formula  space group  method  result
Ba2Sr3NiCu4  Cmcm, #63  r2SCAN  unit cell volume (Z = 4) 1174 Å³
MoIr2Rh4Ga  P4/mmm, #123  r2SCAN  unit cell volume 112.2 Å³; number of formula units Z 1; volume per atom 14.02 Å³